Calculated properties

| compound | space group | functional | result |
|---|---|---|---|
| tetragonal TiNbAu | No. 129 | PET-MAD-S 1.6 (machine-learned potential) | cell volume V (Z = 2) 103.8 Å³ |
| monoclinic CuMgV2O6 | No. 14 | r²SCAN+U | cell volume V 438.4 Å³; number of formula units Z 4 |
| orthorhombic ZnGaAlO4 | No. 74 | r2SCAN | cell volume V 276.4 Å³; number of atoms in the cell 28 |
| orthorhombic Hf3TiN4 | No. 25 | PBE | cell volume V 89.75 Å³; number of atoms in the cell 8 |
| Cr3V16O20 | C2/m | r²SCAN+U | cell volume V 813.5 Å³; number of formula units Z 2 |
| monoclinic TlIn5S7 | No. 11 | r2SCAN | cell volume V (26 atoms) 615.2 Å³ |
| tetragonal CaCoNiAs2 | No. 119 | AM05 | cell volume V 160.8 Å³; number of atoms in the cell 10 |
| Cs2FeGaS4 | C2 | r²SCAN+rVV10 | cell volume V (Z = 2) 477.0 Å³ |
| tetragonal La2TiNbGe2 | No. 115 | HSE06 | cell volume V (Z = 1) 143.8 Å³; volume per atom 23.96 Å³ |
| GeBi2Te4 | I-4m2 | PBEsol | cell volume V 470.9 Å³; number of atoms in the cell 14; volume per atom 33.64 Å³ |
| RbTlO | C2/m | SevenNet-l3i5 (machine-learned potential) | cell volume V 325.9 Å³; number of atoms in the cell 12 |
| Ag2ZnSnS3 | Pm | r²SCAN+rVV10 | cell volume V (Z = 10) 1428 Å³ |
| orthorhombic InAlN2 | No. 59 | MACE-MPA-0 (machine-learned potential) | cell volume V 86.19 Å³; number of formula units Z 2 |
| orthorhombic CoCu | No. 65 | vdW-DF-C09 | cell volume V 44.03 Å³; number of atoms in the cell 4 |
| hexagonal WZrS2Te2 | No. 187 | LDA | cell volume V (6 atoms) 127.5 Å³; volume per atom 21.25 Å³ |
| orthorhombic AgAsSe | No. 62 | r²SCAN+rVV10 | cell volume V 301.1 Å³; number of formula units Z 4 |
| rhombohedral Ta4Mo | No. 166 | HISS | cell volume V (hexagonal axes) 262.3 Å³; number of formula units Z 3 |
| tetragonal K2SiBr6 | No. 87 | PBEsol | cell volume V 530.1 Å³; number of atoms in the cell 18; volume per atom 29.45 Å³ |
| orthorhombic NbCu | No. 63 | r²SCAN+rVV10 | cell volume V 117.4 Å³; number of atoms in the cell 8 |
| hexagonal TbCrSi | No. 189 | r2SCAN | cell volume V (Z = 3) 178.0 Å³ |
| chalcopyrite-type NaPN2 | - | PBEsol | cell volume V 173.7 Å³; number of formula units Z 4; volume per atom 10.86 Å³ |
| Sc2WO6 | P2/c | r²SCANh | cell volume V (Z = 2) 202.0 Å³; volume per atom 11.22 Å³ |
| rhombohedral CoNi3 | No. 166 | MEAM (force field) | cell volume V (hexagonal axes, Z = 3) 131.5 Å³ |
| FeRhSi2 | P21 | r2SCAN | cell volume V 97.12 Å³; number of atoms in the cell 8; volume per atom 12.14 Å³ |